1. Ag$_3$Cd$_2$Fe$_3$S$_8$ [Cc]: r²SCAN+rVV10 unit-cell volume 1386 Å³, number of atoms in the cell 64